Calculated properties

La2YO3 (P-3m1) (+1.2% biaxial strain in the (0001) plane) was studied in DFT-HSE06, where its density of states within about 0.2 eV of the Fermi energy equals 0.398 states/eV per atom, its energy relative to the unstrained structure equals 1.935 meV/atom and its half-trace of the in-plane stress tensor (compression negative) equals 1.927 GPa.

Within DFT-HSE06, Ga$_2$PdPt$_3$Lu$_2$ (P3m1, #156) (remark: doubtful: it includes the strain energy of another functional's geometry) is found to have a formation energy of -1.19 eV/atom.

Rb$_2$P$_3$ (Fmmm, #69) was studied in r2SCAN+rVV10, where its formation energy equals -0.57 eV/atom.

GdK$_3$P$_2$S$_8$ (P2$_1$, #4) was studied in r2SCAN+rVV10, where its J$_s$ equals 0.23 T.

Within DFT-r2SCAN, MgCu2SnS4 (P-42m) (on the lattice of MgCu2SnSe4) is found to have an average distance from each atom to its closest neighbor of 2.474 Å and an average S-site bond length (4 nearest neighbors) of 2.499 Å.

Within r2SCAN+rVV10, Rb2Sc2HfTe6 (C2/m) is found to have an E_above_hull of 0.0 meV/atom, a cohesive energy of 4.23 eV/atom, a density of 5.12 g/cc and a heat of formation with spin-orbit effects included of -1.334 eV/atom.

Within DFT-r2SCAN, PtRhCa$_4$ (C2/c, #15) is found to have a total DOS at the Fermi energy calculated with SOC of 0.46 per eV per atom and an E$_{coh}$ (SOC) of 3.69 eV/atom.

ordered Hg$_{0.5}$Zn$_{0.5}$S (P-4m2, #115) was studied in r2SCAN shifted to the HSE06 gap, where its computed E$_{onset}$ − E$_g$ equals 0.03 eV, its optical absorption edge at 10 μm⁻¹ (direct transitions only) equals 2.90 eV, its absorption coefficient at 589 nm from direct transitions equals 5.3 per μm and its photovoltaic efficiency limit of a 0.5 μm film from direct optical transitions equals 29.6 %.

La$_5$AsS$_4$ (I4/mmm, #139) was studied in r2SCAN+rVV10, where its L* (CIELAB colour) equals 48, its CIELAB a* (+ red, − green) equals 10, its CIELAB yellow-blue coordinate b* equals -9 and its CIE 1976 a,b chroma equals 13.

Within DFT-r2SCAN, GaY$_2$Si (P2$_1$/m, #11) is found to have a mean formation energy of a set of vacancies of 2.30 eV.

Within DFT-r2SCAN, TaMnNi14 (P4/mmm) is found to have an average volume per atom of 11.1 Å^3/atom.

half-Heusler PtMgSb (F-43m, #216) was studied in DFT-r2SCAN, where its rms Fermi velocity equals 0.88 ×10⁶ m/s, its electron–phonon coupling-weighted log-average phonon energy ħω_log equals 12 meV, its ħω̄_2 equals 16 meV, its λ⟨ω²⟩ equals 100 meV², its energy below which phonons contribute 50% of the EPC constant λ equals 12 meV and its energy of the highest-frequency phonon mode equals 32 meV.

Within SevenNet-l3i5 (machine-learned potential), Sn$_6$AgNi$_2$ (C2/m, #12) is found to have an average volume per atom of 22.1 Å^3/atom.

Zr$_3$CrS$_8$ (R-3m, #166) was studied in r2SCAN+rVV10, where its resistivity–mean free path product along the worst axis equals 72.6 ×10⁻¹⁶ Ω m².

BaNiSe$_2$O$_8$ (R-3, #148) was studied in r2SCAN+U, where its phonon free energy at 50 K equals 70 meV/atom, its phonon free energy at 100 K equals 68 meV/atom, its phonon free energy at 200 K equals 57 meV/atom, its phonon free energy at 298 K equals 38 meV/atom, its phonon free energy at 600 K equals -54 meV/atom and its phonon free energy at 1000 K equals -230 meV/atom.

Al$_2$Fe$_3$Si$_4$(001) surface (Cmcm, #63) (terminated by half a layer of FeSi$_2$, with Fe beneath) was studied in DFT-r2SCAN, where its surface energy σ equals 2.31 J/m2.

NiMnS2 (P3m1) was studied in r2SCAN+rVV10, where its density equals 4.28 g/cc, its energy relative to the most stable decomposition products equals 121 meV/atom and its cohesive energy equals 4.32 eV/atom.

Within r2SCAN with spin–orbit coupling, Sb2SeS2 (Pnma) (remark: The undoped crystal's own electrons and holes change the coefficient by 10 μV/K or more up to 10¹⁸ per cm³ at 600 K and up to 10¹⁹ at 900 K, and the second set's often at heavier doping and lower temperature too. Those values, of which some even have their sign reversed, hang on the gap, and on giving electrons and holes the same relaxation time. r2SCAN usually makes a gap too narrow. HSE06 gives these bands a gap of 0.73 eV) is found to have an intrinsic σ/τ along the a axis at room temperature of 4.5e-05 ×10¹⁸ per Ω m s, an intrinsic σ/τ along the a axis at 600 K of 0.020 ×10¹⁸ per Ω m s, an intrinsic σ/τ along the a axis at 900 K of 0.17 ×10¹⁸ per Ω m s, a b-axis electrical conductivity per relaxation time σ/τ of the undoped material at room temperature of 0.00024 ×10¹⁸ per Ω m s, a b-axis electrical conductivity per relaxation time σ/τ of the undoped material at 600 K of 0.14 ×10¹⁸ per Ω m s and a b-axis electrical conductivity per relaxation time σ/τ of the undoped material at 900 K of 1.6 ×10¹⁸ per Ω m s.

Within r2SCAN+rVV10 shifted to the HSE06 gap, metatelluric acid (H$_2$TeO$_4$) (P2$_1$/c, #14) is found to have an optical absorption edge at 1 μm⁻¹ (direct transitions only) of 4.47 eV, a computed E$_{onset}$ − E$_g$ of 0.63 eV, an optical absorption edge at 10 μm⁻¹ (direct transitions only) of 4.84 eV, an absorption coefficient at 589 nm from direct transitions of 0.00 per μm and a photovoltaic efficiency limit of a 0.5 μm film from direct optical transitions of 0.0 %.

Within DFT-r2SCAN, tarbuttite (zinc hydroxyphosphate) is found to have an rms displacement of H along one axis at 0 K of 13.4 pm, an rms displacement of H along one axis at room temperature of 16.6 pm, an rms displacement of O along one axis at 0 K of 5.7 pm, an rms displacement of O along one axis at room temperature of 9.6 pm, an rms displacement of P along one axis at 0 K of 4.0 pm and an rms displacement of P along one axis at room temperature of 7.5 pm.

Ir$_3$Sc$_4$ (R-3m, #166) (+1% uniaxial strain along [11-20]) was studied in PET-OMat-S (machine-learned potential), where its average volume per atom equals 18.9 Å^3/atom.

A Cu-on-Ir substitution (Cu$_{\mathrm{Ir}}$) in Ga$_2$Ir$_2$LaSr (P-3m1, #164) (1 in 8) was studied in DFT-PBEsol, where its substitutional energy equals 0.62 eV.

Within r2SCAN+U, Mn$_4$Si$_5$O$_{15}$ (P-1, #2) is found to have an energy separation to the next valence band of the same spin of 0.00 eV.

InCd$_3$ (Pm-3m, #221) (+0.8% biaxial strain in the (001) plane) was studied in DFT-HSE06, where its computed VBM–CBM gap equals 0.00 eV.